Formula & Space group & Method & Result \\
\hline
orthorhombic MgCoP & Pnma & r2SCAN meta-GGA & average QTAIM atomic volume of Mg 5.2 Å³; average QTAIM atomic volume of Co 13.4 Å³; average QTAIM atomic volume of P 20.3 Å³ \\
tetragonal Cu$_4$SiP$_8$ & I4$_1$/a & r2SCAN meta-GGA & average QTAIM atomic volume of Cu 13.5 Å³; average QTAIM atomic volume of Si 8.3 Å³; average QTAIM atomic volume of P 18.7 Å³ \\
cubic Ag$_3$Mg$_4$F$_{12}$ & Im-3 & r2SCAN meta-GGA & average QTAIM atomic volume of Ag 16.3 Å³; average QTAIM atomic volume of Mg 4.5 Å³; average QTAIM atomic volume of F 13.5 Å³ \\
rhombohedral Tl$_3$PaSb$_3$S$_8$ & R-3m & r2SCAN+rVV10 & average QTAIM atomic volume of Tl 30.5 Å³; average QTAIM atomic volume of Pa 20.1 Å³; average QTAIM atomic volume of Sb 20.3 Å³; average QTAIM atomic volume of S 28.7 Å³ \\
monoclinic NiSb(PO$_4$)$_2$ & P2$_1$/m & r2SCAN+U & average QTAIM atomic volume of Ni 9.6 Å³; average QTAIM atomic volume of Sb 12.7 Å³; average QTAIM atomic volume of P 2.8 Å³; average QTAIM atomic volume of O 14.5 Å³ \\
tetragonal Sr$_2$NbO$_4$ & I4/mmm & r2SCAN meta-GGA & average QTAIM atomic volume of Sr 17.0 Å³; average QTAIM atomic volume of Nb 9.7 Å³; average QTAIM atomic volume of O 14.6 Å³ \\
monoclinic Hg$_2$SIBr & C2/m & r2SCAN+rVV10 & average QTAIM atomic volume of Hg 25.2 Å³; average QTAIM atomic volume of S 26.4 Å³; average QTAIM atomic volume of I 43.4 Å³; average QTAIM atomic volume of Br 34.9 Å³ \\
tetragonal Ni$_2$GaSi & P4/mmm & r2SCAN meta-GGA & average QTAIM atomic volume of Ni 11.5 Å³; average QTAIM atomic volume of Ga 12.4 Å³; average QTAIM atomic volume of Si 10.2 Å³ \\
monoclinic Ba$_3$Ga$_2$Se$_6$ & C2/c & r2SCAN+rVV10 & average QTAIM atomic volume of Ba 28.2 Å³; average QTAIM atomic volume of Ga 13.8 Å³; average QTAIM atomic volume of Se 36.3 Å³ \\
triclinic C$_{24}$H$_{44}$N$_2$O$_4$ & P-1 & r2SCAN+rVV10 & average QTAIM atomic volume of C 8.2 Å³; average QTAIM atomic volume of H 6.4 Å³; average QTAIM atomic volume of O 17.8 Å³; average QTAIM atomic volume of N 14.0 Å³ \\
Sc4RhPd5 & C2/m & r2SCAN meta-GGA & average QTAIM atomic volume of Sc 10.3 Å³; average QTAIM atomic volume of Rh 21.4 Å³; average QTAIM atomic volume of Pd 20.9 Å³ \\
orthorhombic Y$_2$RuZn$_2$ & Immm & r2SCAN meta-GGA & average QTAIM atomic volume of Y 17.2 Å³; average QTAIM atomic volume of Ru 28.3 Å³; average QTAIM atomic volume of Zn 19.1 Å³ \\
monoclinic PtAuBi$_4$ & P2$_1$/c & r2SCAN+rVV10 & average QTAIM atomic volume of Pt 24.4 Å³; average QTAIM atomic volume of Au 25.2 Å³; average QTAIM atomic volume of Bi 27.6 Å³ \\
tetragonal BaRhAgSn$_2$ & I-4m2 & r2SCAN meta-GGA & average QTAIM atomic volume of Ba 27.4 Å³; average QTAIM atomic volume of Rh 24.7 Å³; average QTAIM atomic volume of Ag 22.6 Å³; average QTAIM atomic volume of Sn 26.8 Å³ \\
Gd7Pt3 & P63mc & r2SCAN meta-GGA & average QTAIM atomic volume of Gd 24.1 Å³; average QTAIM atomic volume of Pt 35.6 Å³ \\
rhombohedral Ni$_4$CuZn$_3$ & R-3m & r2SCAN meta-GGA & average QTAIM atomic volume of Ni 11.7 Å³; average QTAIM atomic volume of Cu 11.1 Å³; average QTAIM atomic volume of Zn 10.9 Å³ \\
Tm2NiSn6 & Cmmm & r2SCAN meta-GGA & average QTAIM atomic volume of Tm 17.3 Å³; average QTAIM atomic volume of Ni 15.0 Å³; average QTAIM atomic volume of Sn 27.1 Å³ \\
KCeHg2Br8 & P-1 & r2SCAN+rVV10 & average QTAIM atomic volume of K 22.8 Å³; average QTAIM atomic volume of Ce 20.9 Å³; average QTAIM atomic volume of Hg 24.1 Å³; average QTAIM atomic volume of Br 39.4 Å³ \\
orthorhombic Ag$_2$PdCl$_2$F$_2$ & Cmce & r2SCAN meta-GGA & average QTAIM atomic volume of Ag 19.6 Å³; average QTAIM atomic volume of Pd 18.5 Å³; average QTAIM atomic volume of Cl 24.5 Å³; average QTAIM atomic volume of F 14.0 Å³ \\
tetragonal ordered Hf$_{2.5}$Zr$_{0.5}$Fe$_2$ & P4/mmm & r2SCAN meta-GGA & average QTAIM atomic volume of Hf 15.6 Å³; average QTAIM atomic volume of Zr 21.5 Å³; average QTAIM atomic volume of Fe 17.5 Å³ \\
Sc6Ga2C & Fm-3m & r2SCAN meta-GGA & average QTAIM atomic volume of Sc 13.3 Å³; average QTAIM atomic volume of Ga 36.2 Å³; average QTAIM atomic volume of C 16.6 Å³ \\
hexagonal GdGa$_2$ & P6/mmm & r2SCAN meta-GGA & average QTAIM atomic volume of Gd 19.3 Å³; average QTAIM atomic volume of Ga 22.3 Å³ \\
CsIn3Cl8 & P-3m1 & r2SCAN+rVV10 & average QTAIM atomic volume of Cs 41.1 Å³; average QTAIM atomic volume of In 22.2 Å³; average QTAIM atomic volume of Cl 37.1 Å³ \\
tetragonal TiV$_2$W & P4/mmm & r2SCAN meta-GGA & average QTAIM atomic volume of Ti 11.2 Å³; average QTAIM atomic volume of V 12.9 Å³; average QTAIM atomic volume of W 22.5 Å³ \\